- C12H14CdCl4N2 [P21/c]: r2SCAN+rVV10 carbon 2p occupation number per atom 2.8, band center ε_2p − E<sub>VBM</sub> of occupied C states -4.50 eV, chlorine 3p occupation number per atom 5.7, band center ε_3p − E<sub>VBM</sub> of occupied Cl states -1.33 eV
- BiZr<sub>4</sub>N<sub>2</sub>S [P-6m2]: r2SCAN nitrogen 2p occupation number per atom 4.0, normalized first moment of the occupied N 2p projected density of states about E<sub>F</sub> -5.33 eV, sulfur 3p occupation number per atom 4.6, normalized first moment of the occupied S 3p projected density of states about E<sub>F</sub> -5.44 eV
- SrCaSn<sub>3</sub> [Cmcm]: r2SCAN tin 5s occupation number per atom 1.6, normalized first moment of the occupied Sn 5s projected density of states about E<sub>F</sub> -7.29 eV, tin 5p occupation number per atom 3.2, normalized first moment of the occupied Sn 5p projected density of states about E<sub>F</sub> -2.30 eV
- La<sub>4</sub>PtAgAu<sub>2</sub> [R-3m]: r2SCAN silver 4d occupation number per atom 9.8, normalized first moment of the occupied Ag 4d projected density of states about E<sub>F</sub> -4.95 eV, gold 5d occupation number per atom 9.5, normalized first moment of the occupied Au 5d projected density of states about E<sub>F</sub> -4.90 eV
- Y<sub>8</sub>As<sub>4</sub>P<sub>3</sub>S [R-3m]: r2SCAN yttrium 4d occupation number per atom 1.9, arsenic 4s occupation number per atom 1.5, normalized first moment of the occupied As 4s projected density of states about E<sub>F</sub> -10.85 eV, arsenic 4p occupation number per atom 4.0, normalized first moment of the occupied As 4p projected density of states about E<sub>F</sub> -2.72 eV, phosphorus 3p occupation number per atom 4.0
- Rh<sub>6</sub>SiB<sub>2</sub> [Immm]: r2SCAN rhodium 4d occupation number per atom 8.2, normalized first moment of the occupied Rh 4d projected density of states about E<sub>F</sub> -3.15 eV, silicon 3p occupation number per atom 2.6, normalized first moment of the occupied Si 3p projected density of states about E<sub>F</sub> -5.02 eV, boron 2p occupation number per atom 2.4, normalized first moment of the occupied B 2p projected density of states about E<sub>F</sub> -5.41 eV
- Na<sub>2</sub>Sn(PO<sub>4</sub>)<sub>2</sub> [P-3]: r2SCAN oxygen 2p occupation number per atom 5.1, band center ε_2p − E<sub>VBM</sub> of occupied O states -2.51 eV
- Sc<sub>2</sub>CrFe<sub>5</sub>B<sub>2</sub> [P42<sub>1</sub>2]: r2SCAN scandium 3d occupation number per atom 2.0, normalized first moment of the occupied Sc 3d projected density of states about E<sub>F</sub> -2.22 eV, chromium 3d occupation number per atom 5.1, normalized first moment of the occupied Cr 3d projected density of states about E<sub>F</sub> -2.10 eV, iron 3d occupation number per atom 6.7, normalized first moment of the occupied Fe 3d projected density of states about E<sub>F</sub> -2.62 eV
- Tl2AgSbBr6 [P21/c]: r2SCAN+rVV10 thallium 6s occupation number per atom 2.0, band center ε_6s − E<sub>VBM</sub> of occupied Tl states -4.16 eV, thallium 6p occupation number per atom 0.8, silver 4d occupation number per atom 9.9, band center ε_4d − E<sub>VBM</sub> of occupied Ag states -2.86 eV, antimony 5s occupation number per atom 2.0
- Ti2TaB6 [P6/mmm]: r2SCAN titanium 3d occupation number per atom 2.9, normalized first moment of the occupied Ti 3d projected density of states about E<sub>F</sub> -3.61 eV, tantalum 5d occupation number per atom 3.9, normalized first moment of the occupied Ta 5d projected density of states about E<sub>F</sub> -4.84 eV, boron 2p occupation number per atom 2.6, normalized first moment of the occupied B 2p projected density of states about E<sub>F</sub> -5.96 eV
- Cu<sub>2</sub>ScInO<sub>4</sub> [P-3m1]: r2SCAN copper 3d occupation number per atom 9.6, band center ε_3d − E<sub>VBM</sub> of occupied Cu states -1.22 eV, scandium 3d occupation number per atom 1.2, band center ε_3d − E<sub>VBM</sub> of occupied Sc states -4.30 eV, indium 5s occupation number per atom 0.5, band center ε_5s − E<sub>VBM</sub> of occupied In states -6.66 eV
- Zr4ZnGeC2 [P-6m2]: r2SCAN germanium 4p occupation number per atom 2.8, normalized first moment of the occupied Ge 4p projected density of states about E<sub>F</sub> -2.62 eV, carbon 2p occupation number per atom 3.3, normalized first moment of the occupied C 2p projected density of states about E<sub>F</sub> -3.17 eV
- Cs<sub>2</sub>AgAuCl<sub>6</sub> [Fm-3m]: r2SCAN+rVV10 cesium 5p occupation number per atom 6.0, normalized first moment of the occupied Cs 5p projected density of states about E<sub>F</sub> -7.10 eV, silver 4d occupation number per atom 9.6, normalized first moment of the occupied Ag 4d projected density of states about E<sub>F</sub> -3.54 eV, gold 5d occupation number per atom 9.3, normalized first moment of the occupied Au 5d projected density of states about E<sub>F</sub> -3.86 eV
- Sr3Al3TaSi2O14 [P321]: r2SCAN oxygen 2p occupation number per atom 5.2, band center ε_2p − E<sub>VBM</sub> of occupied O states -2.12 eV
- Ca<sub>2</sub>Ni<sub>3</sub>SnGe [Pmma]: r2SCAN germanium 4s occupation number per atom 1.6, normalized first moment of the occupied Ge 4s projected density of states about E<sub>F</sub> -8.76 eV, germanium 4p occupation number per atom 3.7, normalized first moment of the occupied Ge 4p projected density of states about E<sub>F</sub> -2.60 eV
- LiGdS<sub>2</sub> [R-3m]: r2SCAN gadolinium 5d occupation number per atom 1.8, gadolinium 4f occupation number per atom 7.1, band center ε_4f − E<sub>VBM</sub> of occupied Gd states -3.89 eV, sulfur 3p occupation number per atom 4.9, band center ε_3p − E<sub>VBM</sub> of occupied S states -1.70 eV